Experimental results

compound & method & Sommerfeld coefficient [mJ/(mol K²)] \\
\hline
BaPt4Ge12 (Im-3, filled skutterudite) & experiment & 42 \\
Ti0.25Nb0.75 (normal state) & experiment & 10.4 \\
SrTiO3 (oxygen-deficient, n-type) & experiment & 1.6 \\
Co1.008Si & experiment & 2.63 \\
Nb3S4 & experiment & 13.58 \\
NdOs4Sb12 (filled skutterudite, approximate, from paramagnetic state above Curie temperature) & experiment & 500 \\
V3Ga (argon-quenched from 1250 °C) & experiment & 79.6 \\
Nb0.7Ru0.3 & experiment & 1.6 \\
La (Fm-3m, fcc) & experiment & 11.5 \\
UAl2 & experiment & 150 \\
NbC0.77 (Fm-3m, B1 (NaCl type)) & experiment & 2.11 \\
Sc & experiment & 10.334 \\
UAl2 (normal state, extrapolated to 0 K) & experiment & 141.9 \\
U0.85La0.15Al2 & experiment & 237.9 \\
Cr2GeC (P63/mmc, Cr2AlC type) & experiment & 25 \\
Ru & experiment & 2.4 \\
CeNi (Cmcm, CrB type, low-temperature linear term) & experiment & 65 \\
YbCu4.5 (polycrystal, zero-pressure value of linear fit in pressure, extrapolated from below 0.7 K, nuclear term subtracted) & experiment & 638 \\
CoS2 (ferromagnetic state) & experiment & 21 \\
CePtSi2 (1.25 K) & experiment & 1700 \\
Ce2Rh3Ge5 (low-temperature value, ambient pressure) & experiment & 440 \\
FeSe (normal state, fit to 9 T data below 10 K) & experiment & 6.84 \\
Al & experiment & 1.36 \\
Zr0.7Ni0.3 & experiment & 4.04 \\